Computed values

Calculations on HfBi2 (Pnnm, No. 58) with r2SCAN+rVV10 (remark: metallic, and in good metals electrons carry most of the heat) yield a K/G of 1.85, a longitudinal wave velocity of 3.31 km/s, a vt of 1.86 km/s, an average sound speed v_avg of 2.07 km/s, a TD of 207 K and a minimum lattice thermal conductivity of 0.44 W/m-K. With r²SCAN, we obtain for Na4Cr3UO14 (P-1) a K/G of 1.99, a longitudinal wave velocity of 3.75 km/s, a vt of 2.06 km/s, an average sound speed v_avg of 2.30 km/s, a TD of 281 K and a minimum lattice thermal conductivity of 0.74 W/m-K. Calculations on Pt5SnGe (P4/mmm, No. 123) with r²SCAN (remark: metallic, and in good metals electrons carry most of the heat) yield a K/G of 2.95, a longitudinal wave velocity of 4.29 km/s, a vt of 2.07 km/s, an average sound speed v_avg of 2.33 km/s, a TD of 273 K and a minimum lattice thermal conductivity of 0.73 W/m-K. Calculations on La2TaIr4Ge3 (P-4m2, No. 115) with r²SCAN (remark: metallic, and in good metals electrons carry most of the heat) yield a K/G of 3.00, a longitudinal wave velocity of 4.35 km/s, a vt of 2.09 km/s, an average sound speed v_avg of 2.35 km/s, a TD of 262 K and a minimum lattice thermal conductivity of 0.66 W/m-K. Calculations on ZrS (P63/mmc, No. 194) with r²SCAN (remark: metallic, and in good metals electrons carry most of the heat) yield a K/G of 1.86, a longitudinal wave velocity of 6.59 km/s, a vt of 3.69 km/s, an average sound speed v_avg of 4.10 km/s, a TD of 469 K and a minimum lattice thermal conductivity of 1.1 W/m-K. Calculations on SrCaAu2P2 (P-3m1, No. 164) with r²SCAN yield a K/G of 1.82, a longitudinal wave velocity of 4.19 km/s, a vt of 2.36 km/s, an average sound speed v_avg of 2.62 km/s, a TD of 279 K and a minimum lattice thermal conductivity of 0.63 W/m-K. With r²SCAN, we obtain for Zr2ZnGa2 (Fdd2) (remark: metallic, and in good metals electrons carry most of the heat) a K/G of 1.55, a longitudinal wave velocity of 5.59 km/s, a vt of 3.29 km/s, an average sound speed v_avg of 3.64 km/s, a TD of 415 K and a minimum lattice thermal conductivity of 0.99 W/m-K. With r²SCAN, we obtain for Sc5Zr3 (Pmn21) (remark: metallic, and in good metals electrons carry most of the heat) a K/G of 1.83, a longitudinal wave velocity of 5.28 km/s, a vt of 2.97 km/s, an average sound speed v_avg of 3.30 km/s, a TD of 340 K and a minimum lattice thermal conductivity of 0.75 W/m-K. With r²SCAN, we obtain for CaSeO3 (P21/c, No. 14) a K/G of 1.71, a longitudinal wave velocity of 5.32 km/s, a vt of 3.05 km/s, an average sound speed v_avg of 3.39 km/s, a TD of 417 K and a minimum lattice thermal conductivity of 1.1 W/m-K. Calculations on delafossite AgInO2 (R-3m, No. 166) with r²SCAN yield a K/G of 4.01, a longitudinal wave velocity of 4.86 km/s, a vt of 2.10 km/s, an average sound speed v_avg of 2.37 km/s, a TD of 288 K and a minimum lattice thermal conductivity of 0.84 W/m-K. Calculations on MgCdSe2 (R3m, No. 160) with r2SCAN+rVV10 yield a K/G of 3.34, a longitudinal wave velocity of 4.02 km/s, a vt of 1.86 km/s, an average sound speed v_avg of 2.10 km/s, a TD of 208 K and a minimum lattice thermal conductivity of 0.48 W/m-K. With r²SCAN, we obtain for La2ScZrO (P4/mmm, No. 123) (remark: metallic, and in good metals electrons carry most of the heat) a K/G of 1.43, a longitudinal wave velocity of 4.60 km/s, a vt of 2.76 km/s, an average sound speed v_avg of 3.06 km/s, a TD of 316 K and a minimum lattice thermal conductivity of 0.68 W/m-K. With r²SCAN, we obtain for columbite TiO2 a K/G of 2.44, a longitudinal wave velocity of 9.04 km/s, a vt of 4.65 km/s, an average sound speed v_avg of 5.21 km/s, a TD of 715 K and a minimum lattice thermal conductivity of 2.2 W/m-K. As measured, TiO2 (rutile, P42/mnm) has a longitudinal speed of sound of 9.26 km/s (polycrystal, Hill average from single-crystal data), a transverse speed of sound of 5.14 km/s (polycrystal, Hill average from single-crystal data) and a Debye temperature of 760 K. Calculations on Sr4Ga3Sn (Pmm2, No. 25) with r²SCAN (remark: metallic, and in good metals electrons carry most of the heat) yield a K/G of 1.49, a longitudinal wave velocity of 3.81 km/s, a vt of 2.27 km/s, an average sound speed v_avg of 2.51 km/s, a TD of 235 K and a minimum lattice thermal conductivity of 0.46 W/m-K. With r²SCAN, we obtain for Gd2Si4CN6 (P21/c, No. 14) a K/G of 1.66, a longitudinal wave velocity of 7.51 km/s, a vt of 4.34 km/s, an average sound speed v_avg of 4.82 km/s, a TD of 629 K and a minimum lattice thermal conductivity of 1.7 W/m-K. Calculations on Ca3Ir2Cu2Si4 (Immm, No. 71) with r²SCAN (remark: metallic, and in good metals electrons carry most of the heat) yield a K/G of 1.67, a longitudinal wave velocity of 5.60 km/s, a vt of 3.24 km/s, an average sound speed v_avg of 3.59 km/s, a TD of 406 K and a minimum lattice thermal conductivity of 0.97 W/m-K.